beta-magnesium pyrovanadate (+0.8% strain applied along the [100] axis) was studied in r²SCAN (remark: without LO-TO splitting), where its highest optical phonon frequency at Γ equals 1037 cm^-1.
Within HSE06, monoclinic TiLi₂Na₂S₂O₂ in C2/m (at 8 gigapascals) is found to have an E_onset (α = 10 μm⁻¹) of 2.566 eV, an optical reflectivity at a wavelength of 589 nm of 22.35 %, an optical constant n at 589 nm of 2.767, a k at 589 nm of 0.253, an optical constant n at 193 nm of 1.820 and a k at 193 nm of 0.950.
Free carriers (electrons) in monoclinic BiSrBS₄ in C2/m was studied in HSE06 + spin-orbit coupling, where its maximum power factor divided by relaxation time at 300 K equals 22 ×10¹⁰ W/(m K² s), its maximum power factor divided by relaxation time at 600 K equals 42 ×10¹⁰ W/(m K² s) and its maximum power factor divided by relaxation time at 900 K equals 63 ×10¹⁰ W/(m K² s).
Within r²SCAN, the (112) tetragonal Co₅Fe₁₁ surface in P4/mmm is found to have a γ_surf of 2.86 J m⁻².
monoclinic Al₂Ba₂Sb₃ in C2/m was studied in r2SCAN+rVV10, where its density of states at the Fermi level equals 0.22 per eV per atom.
trigonal SnIn₂Cu₂ in P-3m1 was studied in LDA (remark: doubtful: it includes the strain energy of another functional's geometry), where its formation energy per atom equals 0.08 eV atom⁻¹.
rhombohedral TeO₃ (tellurium trioxide) in R-3c (-1.5% strain applied along the [0001] axis) was studied in r²SCAN, where its minimum optical phonon frequency ω_min at the Γ point (imaginary modes negative) equals 232.1 cm^-1, its average κL at 300 K equals 59.91 W/m-K, its in-plane (⊥ c) lattice thermal conductivity at 300 K equals 51.76 W/m-K, its lattice thermal conductivity in the c direction at 300 K equals 76.21 W/m-K and its isotropic average of the lattice thermal conductivity tensor at 300 K in the absence of isotopic disorder equals 62.20 W/m-K.
Within r2SCAN+rVV10, orthorhombic CdYKSe₃ in Cmcm is found to have a conduction-band effective mass of 0.36 m0.
orthorhombic Ti₃Pr₂O₈Cl₂ in Pbcn was studied in r²SCAN, where its volume per atom equals 14.6 Å3/atom.
Hf4InC3 in P63/mmc was studied in HSE06, where its calculated band gap equals 0.00 eV.
Within r²SCAN, tetragonal PdCo₂Ta₂ in P4/mbm is found to have a Néel transition temperature of 121 K, a Weiss constant θ of 53 K and a largest spin-wave velocity of 61 km/s.
Within r2SCAN shifted to the HSE06 gap, monoclinic NpK₂Rb₃O₆ in C2/m is found to have a photon energy hν at the 1 per micron onset of direct absorption of 4.33 eV, a calculated offset of the absorption onset above the band gap of 1.00 eV, a photon energy hν at the 10 per micron onset of direct absorption of 4.45 eV, an α_direct at λ = 589 nm of 0.00 per μm and a η_max of an ideal 0.5 μm thick solar cell (direct transitions only) of 0.3 %.